Computed values

trigonal RbK3Os2O6 [P-3, no. 147] / HSE06 / calculated bandgap energy: 3.22 eV
VNiRuIr [Pmmm, no. 47] / r2SCAN / calculated bandgap energy: 0.00 eV
Al5C3N [P63/mmc], (10-10) surface, ending in Al3C2 over Al4C2N2, from the bulk band edges / HSE06 / surface electron affinity (EA): 2.80 eV
K<sub>2</sub>MnBr<sub>5</sub> [I4mm, no. 107] / r2SCAN with spin–orbit coupling / m<sub>L</sub>(Mn) with spins along the c direction: 0.023 μ_B
BaLuCuFeO5 [P4mm] / r2SCAN+U / electric field gradient V<sub>zz</sub> at Fe: -0.31 ×10²¹ V/m² / η of the EFG at Fe: 0.00
Ba4CaMg5 [P4/mmm] / r2SCAN / L*: 79 / CIE 1976 a* coordinate: -4 / b* value: 1 / C* (CIELAB color): 4
AlSiP [P3m1] / r2SCAN / vib. free energy (50 K): 59 meV per atom / vib. free energy (100 K): 57 meV per atom / vib. free energy (200 K): 49 meV per atom / vib. free energy (298 K): 32 meV per atom / vib. free energy (600 K): -57 meV per atom / vib. free energy (1000 K): -231 meV per atom
Ba<sub>2</sub>LaTaO<sub>6</sub> [R-3, no. 148], -1% equibiaxial strain in (0001) / r2SCAN / lowest zone-center optical phonon frequency (negative if imaginary): -35.26 cm-1 / ε<sub>∞</sub> (isotropic average): 4.314 / n<sub>avg</sub> (long-wavelength limit, mean over directions): 2.077 / birefringence (n<sub>e</sub> − n<sub>o</sub>): -0.023
NaNpCl<sub>6</sub> [C2/m, no. 12] / r2SCAN+rVV10 / convex hull distance ΔE<sub>hull</sub>: 23 meV per atom / atomisation energy per atom: 3.67 eV/atom / ρ: 3.48 g/cm3 / formation enthalpy with spin-orbit coupling: -1.940 eV/atom
Y<sub>3</sub>ONS<sub>2</sub> [C2/m, no. 12] / r2SCAN / average Bader volume of Y: 14.1 Å³ / average Bader volume of O: 14.2 Å³ / average Bader volume of N: 18.8 Å³ / average Bader volume of S: 30.2 Å³
bixbyite Sc<sub>2</sub>O<sub>3</sub>, (Va<sub>O</sub>–Mg<sub>Sc</sub>) defect complex / HSE06 (remark: at or just beyond a band edge in HSE06) / double acceptor level (-/2-) above E<sub>v</sub>: 5.72 eV / double acceptor level (-/2-) below E<sub>c</sub>: -0.03 eV
La<sub>10</sub>Os<sub>7</sub>Ir<sub>3</sub>Si<sub>10</sub> [P-4m2, no. 115] / r2SCAN / G-modulus: 47 GPa / elastic modulus: 117 GPa
CH<sub>3</sub>Cl [P2<sub>1</sub>/c, no. 14], at a pressure of 2 GPa / rVV10 (remark: doubtful) / harmonic average of the effective mass of holes over crystal directions: 2.328 m_e
TlCuSe<sub>2</sub> [I-42d, no. 122] / revTPSS / heat of formation: -0.13 eV/atom; vs measured: formation enthalpy -97.2 kJ/mol (298 K, EMF)
Y<sub>2</sub>Nb<sub>3</sub>Si<sub>4</sub> [P2<sub>1</sub>/c, no. 14] / r2SCAN / heat of formation: -0.87 eV/atom
β-Ga<sub>2</sub>O<sub>3</sub> [C2/m, no. 12], (H<sub>i</sub>–Ti<sub>Ga</sub>) defect complex / HSE06 / double donor level (2+/+) above E<sub>v</sub>: 3.13 eV / double donor level (2+/+) below E<sub>c</sub>: 1.05 eV
Zn<sub>4</sub>Sn<sub>3</sub>O<sub>10</sub> [P-1, no. 2] / r2SCAN / G-modulus: 46 GPa / elastic modulus: 123 GPa
RuOs2Al2Ge3 [P-4n2], (100) surface / r2SCAN / E<sub>surf</sub>: 2.19 J/m^2
Sc<sub>2</sub>Te<sub>3</sub> [R-3, no. 148] / r2SCAN / elastic tensor component C<sub>33</sub>: 69.95 GPa / elastic tensor component C<sub>44</sub>: 28.31 GPa / Poisson's ratio (Voigt–Reuss–Hill average): 0.225 / speed of sound (longitudinal, polycrystalline): 3.828 km/s / v<sub>t</sub> (polycrystal): 2.280 km/s / Debye temperature derived from elastic moduli: 240.1 K
CaAs<sub>2</sub>I<sub>8</sub> [P-1, no. 2] / r2SCAN+rVV10 / atomic volume: 39.1 Å³ per atom
C6H4N8O3 [C2/c] / r2SCAN+rVV10 / C 2p electron count per atom (filled states): 2.3 / centre of gravity of the occupied C 2p states with respect to the top of the valence band: -6.24 eV / H 1s electron count per atom (filled states): 0.5 / centre of gravity of the occupied H 1s states with respect to the top of the valence band: -7.82 eV / O 2p electron count per atom (filled states): 3.7 / centre of gravity of the occupied O 2p states with respect to the top of the valence band: -5.84 eV
HfNb<sub>2</sub>Si<sub>2</sub>C<sub>5</sub> [P3m1, no. 156] / r2SCAN+D3(BJ)-ATM / heat of formation: -0.12 eV/atom
zinc-blende InN, -1.5% equibiaxial strain in (110) / SevenNet-l3i5 (machine-learned potential) / lowest zone-center optical phonon frequency (negative if imaginary): 435.6 cm-1
Tl<sub>2</sub>CaCoF<sub>6</sub> [R-3m, no. 166] / HSE06 / calculated bandgap energy: 4.22 eV
Hf<sub>3</sub>Zr<sub>3</sub>AlSb<sub>2</sub> [P-62m, no. 189] / r2SCAN / absorption cross section per unit volume of a small sphere in water from 400 to 700 nm: 15 μm²/μm³ / absorption cross section per unit volume of a small sphere in water from 700 to 1350 nm: 3.7 μm²/μm³
Au<sub>6</sub>ZnGa [C2/m, no. 12], neutral Va<sub>Au</sub> (next to 12 Au), 32-atom cell, chemical potentials of the pure elements / HSE06 (remark: doubtful: it includes the strain energy of another functional's geometry) / defect formation enthalpy ΔH<sub>f</sub>: 0.33 eV
Hg0.5625Mg0.4375Se/MgSe0.5Te0.5 on GaSb(110) / HSE06 with spin–orbit coupling / conduction band lineup (second layer measured from the first layer): 1.754 eV / valence band lineup (first layer measured from the second layer): 0.053 eV / calculated band gap of the first layer: 1.113 eV / calculated band gap of the second layer: 2.919 eV
double perovskite Ba<sub>2</sub>DySbO<sub>6</sub>, K<sub>Ba</sub> / r2SCAN with HSE06 band edges (remark: further charges may be stable) / ZPL position for electron capture by a center of charge 0: 5.05 eV / relaxation energy E<sub>rel</sub> (electron capture, initial charge 0): 1.03 eV / avg. phonon energy (e⁻ capture at q = 0): 51 meV / Huang–Rhys factor (lower bound) for electron capture in the 0 charge state: 20.1 / classical barrier for electron capture by multiphonon emission at a center of charge 0: 3.91 eV / luminescence peak if a centre of charge 0 captures an electron radiatively: 4.02 eV
Ti<sub>3</sub>Co<sub>3</sub>GaGe<sub>2</sub> [P-62m, no. 189] / r2SCAN / atomic volume: 13.8 Å³ per atom
Na<sub>2</sub>MgSi<sub>5</sub>O<sub>12</sub> pyroxene, Al<sub>Si</sub>, Wyckoff position 2f (0.5, 0.85, 0.25), growth conditions most favorable for the defect / r2SCAN with HSE06 band edges (remark: further charges may be stable) / ΔE<sub>f</sub>(q = 0) with the Fermi energy at the VBM: 0.90 eV / ΔE<sub>f</sub>(q = -1) with the Fermi energy at the VBM: 2.46 eV
Be4Te3Se [P-4m2], I on Te's site, site 2f at 0.5 0.5 0.26, in the growth that favours it most / r2SCAN with HSE06 band edges / defect formation energy at mid-gap: 1.24 eV
HfTaTi<sub>2</sub>Se<sub>8</sub> [Cm, no. 8], 2D sheet, 1-layer-thick film / HSE06+D3(BJ) / calculated bandgap energy: 0.00 eV